Within DFT (r2SCAN), CaCo2SiP (I4mm) is found to have a states at the Fermi level per eV per atom of its element (Ca 3d) of 0.26, a states at the Fermi level per eV per atom of its element (Co 3d) of 0.68, a states at the Fermi level per eV per atom of its element (Si 3p) of 0.22 and a states at the Fermi level per eV per atom of its element (P 3p) of 0.25. Within DFT (r2SCAN), SrAg₂P₂ (I4/mmm) is found to have a plasma frequency of 2.58 eV, a rms Fermi velocity of 3.98 ×10⁵ m/s, a resistivity times mean free path of 34.8 ×10⁻¹⁶ Ω m², a lowest plasma frequency of 2.19 eV, a highest plasma frequency of 3.22 eV and a resistivity times mean free path along best axis of 20.2 ×10⁻¹⁶ Ω m². the (101) CeRuB₂ surface (Pnma) (top layer Ru, then 2 Ce) was studied in DFT (r2SCAN), where its work function equals 2.53 eV. Within r2SCAN+rVV10, the (10-11) surface of Hg4CdTe5 (P3m1) (ending in Te over Te, Hg, Hg, Te, Te and Cd) is found to have a work function of 4.87 eV.